CrCoPt2 (No. 139) / r2SCAN / electrons per atom (filled shells, Cr 3d): 5.0 / band centre from the Fermi level (filled shells, Cr 3d): -2.18 eV / electrons per atom (filled shells, Co 3d): 7.6 / band centre from the Fermi level (filled shells, Co 3d): -2.56 eV / electrons per atom (filled shells, Pt 5d): 9.0 / band centre from the Fermi level (filled shells, Pt 5d): -3.91 eV
Cs3Na2Cl5 (No. 71) / r2SCAN+rVV10 / electrons per atom (filled shells, Cs 5p): 6.0 / band centre from the valence band top (filled shells, Cs 5p): -6.13 eV / electrons per atom (filled shells, Cl 3p): 5.8 / band centre from the valence band top (filled shells, Cl 3p): -0.72 eV
delta-Ni3Sb / r2SCAN / electrons per atom (filled shells, Ni 3d): 9.0 / band centre from the Fermi level (filled shells, Ni 3d): -1.91 eV / electrons per atom (filled shells, Sb 5s): 1.6 / band centre from the Fermi level (filled shells, Sb 5s): -11.20 eV / electrons per atom (filled shells, Sb 5p): 3.7 / band centre from the Fermi level (filled shells, Sb 5p): -5.33 eV
(H3O)C2O2Cl2F·5H2O (No. 2) / r2SCAN+rVV10 / electrons per atom (filled shells, C 2p): 1.9 / band centre from the valence band top (filled shells, C 2p): -5.97 eV / electrons per atom (filled shells, H 1s): 0.4 / band centre from the valence band top (filled shells, H 1s): -6.55 eV / electrons per atom (filled shells, O 2p): 4.9 / band centre from the valence band top (filled shells, O 2p): -3.22 eV
C3H9Cl3GaOP (No. 9) / r2SCAN+rVV10 / electrons per atom (filled shells, C 2p): 3.6 / band centre from the valence band top (filled shells, C 2p): -3.30 eV / electrons per atom (filled shells, P 3p): 2.0 / band centre from the valence band top (filled shells, P 3p): -5.29 eV / electrons per atom (filled shells, O 2p): 4.9 / band centre from the valence band top (filled shells, O 2p): -2.62 eV
ZrNiRhCu (No. 47) / r2SCAN / electrons per atom (filled shells, Cu 3d): 9.7 / band centre from the Fermi level (filled shells, Cu 3d): -3.80 eV
SrBi(CO3)2 (No. 15) / r2SCAN / electrons per atom (filled shells, Bi 6s): 1.9 / band centre from the Fermi level (filled shells, Bi 6s): -10.85 eV / electrons per atom (filled shells, Bi 6p): 1.8 / band centre from the Fermi level (filled shells, Bi 6p): -3.88 eV / electrons per atom (filled shells, C 2p): 1.4 / band centre from the Fermi level (filled shells, C 2p): -8.25 eV
Sr4CuMn2O9 (P1) / r2SCAN+U / electrons per atom (filled shells, Cu 3d): 9.2 / band centre from the valence band top (filled shells, Cu 3d): -3.65 eV / electrons per atom (filled shells, Mn 3d): 4.8 / band centre from the valence band top (filled shells, Mn 3d): -3.88 eV / electrons per atom (filled shells, O 2p): 5.1 / band centre from the valence band top (filled shells, O 2p): -2.40 eV
YPt7Sn2P2 (No. 139) / r2SCAN / electrons per atom (filled shells, Y 4d): 2.3 / band centre from the Fermi level (filled shells, Y 4d): -3.75 eV / electrons per atom (filled shells, Pt 5d): 8.9 / band centre from the Fermi level (filled shells, Pt 5d): -3.69 eV / electrons per atom (filled shells, Sn 5s): 1.6 / band centre from the Fermi level (filled shells, Sn 5s): -6.98 eV
DyCr2Ge2 (I4/mmm) / r2SCAN / electrons per atom (filled shells, Dy 5d): 2.2 / band centre from the Fermi level (filled shells, Dy 5d): -2.49 eV / electrons per atom (filled shells, Cr 3d): 5.0 / band centre from the Fermi level (filled shells, Cr 3d): -2.01 eV / electrons per atom (filled shells, Ge 4s): 1.3 / band centre from the Fermi level (filled shells, Ge 4s): -9.22 eV
CsIn(SO4)2 (No. 147) / r2SCAN / electrons per atom (filled shells, S 3p): 1.2 / band centre from the valence band top (filled shells, S 3p): -5.86 eV / electrons per atom (filled shells, O 2p): 4.9 / band centre from the valence band top (filled shells, O 2p): -2.59 eV
NbV2Ga2 (No. 127) / r2SCAN / electrons per atom (filled shells, Ga 4p): 2.4 / band centre from the Fermi level (filled shells, Ga 4p): -3.01 eV
Yb2Te2S2O13 (No. 2) / r2SCAN / electrons per atom (filled shells, Yb 5d): 1.2 / band centre from the valence band top (filled shells, Yb 5d): -3.69 eV / electrons per atom (filled shells, Yb 4f): 13 / band centre from the valence band top (filled shells, Yb 4f): -1.27 eV / electrons per atom (filled shells, Te 5s): 1.3 / band centre from the valence band top (filled shells, Te 5s): -7.77 eV
Rb2AcNpSe4 (No. 10) / r2SCAN+rVV10 / electrons per atom (filled shells, Rb 4p): 6.0 / band centre from the valence band top (filled shells, Rb 4p): -11.62 eV / electrons per atom (filled shells, Ac 6d): 1.8 / electrons per atom (filled shells, Ac 5f): 0.4 / band centre from the valence band top (filled shells, Ac 5f): -2.40 eV / electrons per atom (filled shells, Np 6d): 1.8
Nb3GaSi (No. 65) / r2SCAN / electrons per atom (filled shells, Si 3p): 2.7 / band centre from the Fermi level (filled shells, Si 3p): -4.00 eV
KTaOBr4 (No. 5) / r2SCAN+rVV10 / electrons per atom (filled shells, K 3p): 6.0 / band centre from the valence band top (filled shells, K 3p): -11.93 eV / electrons per atom (filled shells, Ta 5d): 2.7 / band centre from the valence band top (filled shells, Ta 5d): -3.08 eV / electrons per atom (filled shells, O 2p): 4.8 / band centre from the valence band top (filled shells, O 2p): -3.13 eV